First-principles data

## D019 Ti$_3$Ga [No. 194]
PET-OMat-S (machine-learned potential) results
unit cell volume (8 atoms): 131.0 Å³